First-principles data

compound & symmetry & case & method & remark & result \\
\hline
Ba3MnAs3 & Cmce & - & r2SCAN+rVV10 & - & calculated electronic band gap 0.00 eV \\
TiCu2 & P6/mmm & (10-10) slab, 7.3 Å film & r2SCAN & - & specific surface energy 2.32 J/m^2 \\
MgAgCu2 & I-4m2 & - & PBEsol & - & density of electronic states g(E) within roughly 0.2 eV on either side of the Fermi level 0.298 states/eV per atom; avg. Fermi velocity vF 11.26 10⁵ m/s; GH 30.92 GPa; Hill Young's modulus EH 84.63 GPa; single-crystal elastic constant C11 120.1 GPa; single-crystal elastic constant C12 107.1 GPa \\
LuTlS2 & R-3m & (11-20) slab, 7.7 Å film & PBEsol & - & surface ionization potential (IP) 4.82 eV \\
Cu3POSe3 & Cm & (110) surface, ending in half a plane of Se over CuSe and, on the other side, ending in half a plane of Se over Cu & r2SCAN & - & average surface energy 0.37 J/m^2; isotropic part of the mean tensile surface stress 0.2 N/m \\
Sr2Au3Ga4Sn & P-4m2 & - & r2SCAN & - & mean Bader atomic volume of strontium 19.2 Å^3; mean Bader atomic volume of gold 27.9 Å^3; mean Bader atomic volume of gallium 18.1 Å^3; mean Bader atomic volume of tin 25.5 Å^3 \\
W2MoSe6 & P-6m2 & N at the Se position, site 2h at 1/3 2/3 0.41, in the growth that favours it most & r2SCAN+rVV10 with HSE06 band edges & further charges may be stable & defect formation energy with EF halfway between the VBM and CBM 1.40 eV \\
NaFeAlH6 & P312 & -0.75% biaxial strain in the (0001) plane & WC & doubtful & hole eff. mass (directional harmonic avg.) 6.038 m₀ \\
Ti4Pd3Au2 & C2/m & - & r2SCAN & - & worst-axis ρ0λ 25.0 ×10⁻¹⁶ Ω m² \\
Mg8V5O16 & C2/m & - & r2SCAN & - & calculated density 4.06 g cm⁻³; signed distance to the hull of all other phases (positive above) 77 meV per atom; crystal binding energy relative to isolated atoms 5.61 eV per atom \\
Ba3SrCa2Te6 & C2/m & - & HSE06 & - & calculated electronic band gap 2.21 eV \\
Hf4Te3Se & C2 & - & PBEsol & - & ΔHf -0.82 eV per atom \\